Simulation summary

- Hg5S3Se2 (R3m): LDA unit cell volume (hexagonal axes, 30 atoms) 786.2 Å³, volume per atom 26.21 Å³
- BiY₃O (Pm-3m, cubic): MS-B86bl cell volume 112.1 Å³, number of formula units Z 1
- Cu₂WV (Cmmm, orthorhombic): r²SCAN cell volume V (Z = 2) 104.6 Å³
- ZnRuLa (P-6m2, hexagonal): optB88-vdW unit cell volume 66.67 Å³, number of formula units Z 1
- CsAg2BrCl2 (Cmcm): GGA-PBEsol unit cell volume (24 atoms) 732.4 Å³
- FeVAs₂ (Pmc2₁, orthorhombic): r²SCAN unit cell volume (8 atoms) 118.6 Å³, volume per atom 14.83 Å³
- VAg₂PO₆ (C2/m, monoclinic): r²SCAN unit cell volume (40 atoms) 486.7 Å³, volume per atom 12.17 Å³
- wurtzite AlN: LDA cell volume V 41.08 Å³, number of formula units Z 2
- RbLi₂I₃O₉ (P2₁/c, monoclinic): r²SCAN cell volume V (60 atoms) 972.6 Å³
- NiTi₄Hf (P4/mmm, tetragonal): r²SCAN volume of the unit cell 100.3 Å³, number of atoms in the cell 6
- Ta₂HfN₂Se₂ (P-3m1, trigonal): r²SCAN cell volume 109.8 Å³, number of formula units Z 1
- HfCuCa₂Se₅ (Cmc2₁, orthorhombic): r²SCAN conventional cell volume (Z = 4) 834.8 Å³
- In₇Au₈TlSe₁₆ (P-4, tetragonal): HSEsol unit-cell volume (32 atoms) 901.4 Å³, volume per atom 28.17 Å³
- MgCN₂ (I-42d, tetragonal): r²SCAN unit cell volume 438.4 Å³, number of atoms in the cell 32
- YOs3O9 (P21/m): r²SCAN unit-cell volume 306.0 Å³, number of atoms in the cell 26, volume per atom 11.77 Å³
- Au₂MgO₄ (I4₁, tetragonal): r²SCAN cell volume V 333.5 Å³, number of atoms in the cell 28
- CoLa₂ (C2/m, monoclinic): r2SCAN+rVV10 volume of the unit cell 332.8 Å³, number of formula units Z 4
- Cu₂YSi (P6₃/mmc, hexagonal): GGA-PBEsol cell volume V (8 atoms) 129.0 Å³
- Al₂RuTa₃C (Fd-3m, cubic): r²SCAN cell volume V 1592 Å³, number of formula units Z 16
- MgFeZn (Imma): r²SCAN unit cell volume (Z = 4) 184.3 Å³
- Cu₃La₂CaSi₃ (P-6m2, hexagonal): r²SCAN unit cell volume 189.2 Å³, number of formula units Z 1, volume per atom 21.02 Å³
- cubic Hf3N4 (I-43d): PET-MAD-S 1.6 (machine-learned potential) volume of the conventional unit cell (28 atoms) 302.8 Å³
- Rb2LiCoF6 (P-3m1): r2SCAN+U volume of the unit cell (10 atoms) 145.2 Å³
- Al₂CuAg (Pmm2, orthorhombic): GGA-PBEsol unit cell volume 59.04 Å³, number of formula units Z 1